formula & symmetry & theory & result \\
\hline
monoclinic La₂FeCoGe₂C & Cm, monoclinic & r2SCAN & orbital-resolved DOS at EF for C 2p (eV⁻¹ per C atom) 0.072 \\
hexagonal ordered Hf₂In₀.₅Al₀.₅N & P6̄m2, hexagonal & r2SCAN & orbital-resolved DOS at EF for Hf 5d (eV⁻¹ per Hf atom) 0.48; orbital-resolved DOS at EF for In 5s (eV⁻¹ per In atom) 0.010; orbital-resolved DOS at EF for In 5p (eV⁻¹ per In atom) 0.14; orbital-resolved DOS at EF for Al 3p (eV⁻¹ per Al atom) 0.16; orbital-resolved DOS at EF for N 2p (eV⁻¹ per N atom) 0.058 \\
monoclinic Sc₄Zr₂In₃N₃ & C2/c, monoclinic & r2SCAN & orbital-resolved DOS at EF for Sc 3d (eV⁻¹ per Sc atom) 0.48; orbital-resolved DOS at EF for Zr 4d (eV⁻¹ per Zr atom) 0.70; orbital-resolved DOS at EF for In 5s (eV⁻¹ per In atom) 0.038; orbital-resolved DOS at EF for In 5p (eV⁻¹ per In atom) 0.20; orbital-resolved DOS at EF for N 2p (eV⁻¹ per N atom) 0.044 \\
monoclinic Y₃Ni₂Ge₄ & C2/m, monoclinic & r2SCAN & orbital-resolved DOS at EF for Y 4d (eV⁻¹ per Y atom) 0.43; orbital-resolved DOS at EF for Ni 3d (eV⁻¹ per Ni atom) 0.48; orbital-resolved DOS at EF for Ge 4s (eV⁻¹ per Ge atom) 0.015; orbital-resolved DOS at EF for Ge 4p (eV⁻¹ per Ge atom) 0.23 \\
tetragonal Sr₂MgIn₈ & P4/mmm, tetragonal & r2SCAN & orbital-resolved DOS at EF for Sr 4d (eV⁻¹ per Sr atom) 0.45; orbital-resolved DOS at EF for In 5s (eV⁻¹ per In atom) 0.11; orbital-resolved DOS at EF for In 5p (eV⁻¹ per In atom) 0.39 \\
rhombohedral CuMgIn₄S₈ & R3m, rhombohedral & r2SCAN & orbital-resolved DOS at EF for Cu 3d (eV⁻¹ per Cu atom) 1.41; orbital-resolved DOS at EF for In 5s (eV⁻¹ per In atom) 0.004; orbital-resolved DOS at EF for In 5p (eV⁻¹ per In atom) 0.013; orbital-resolved DOS at EF for S 3p (eV⁻¹ per S atom) 0.38 \\
triclinic Ti₁₃Ni₂ & P1̄, triclinic & r2SCAN & orbital-resolved DOS at EF for Ti 3d (eV⁻¹ per Ti atom) 0.95; orbital-resolved DOS at EF for Ni 3d (eV⁻¹ per Ni atom) 0.43 \\
monoclinic MnZn₅ & Cm, monoclinic & r2SCAN & orbital-resolved DOS at EF for Mn 3d (eV⁻¹ per Mn atom) 0.88; orbital-resolved DOS at EF for Zn 3d (eV⁻¹ per Zn atom) 0.008 \\